Simulation summary

monoclinic silver bismuth sulfide (AgBiS<sub>2</sub>) [C2/c, no. 15] was studied in r2SCAN, where its average atomic basin volume of silver from Bader analysis equals 20.6 Å3, its average atomic basin volume of bismuth from Bader analysis equals 23.6 Å3 and its average atomic basin volume of sulfur from Bader analysis equals 25.1 Å3.

rhombohedral Zr<sub>2</sub>B [R3m, no. 160] was studied in r2SCAN, where its average atomic basin volume of zirconium from Bader analysis equals 20.5 Å3 and its average atomic basin volume of boron from Bader analysis equals 10.1 Å3.